DFT results

According to r2SCAN, with independent particles, orthorhombic Mo$_4$N$_3$ (Imm2) has a film's extinction coefficient k at 193 nm of 2.55 and a film's refractive index n at 193 nm of 2.01.